Calculated properties

KMnWF6 (Pmmm) was studied in r2SCAN+U, where its total magnetic moment equals 0.00 μB/formula unit.

Within PBE+U, Ni4MnGeO8 (F-43m) (remark: another spin order may be lower) is found to have a total magnetic moment of 11.00 μB/formula unit.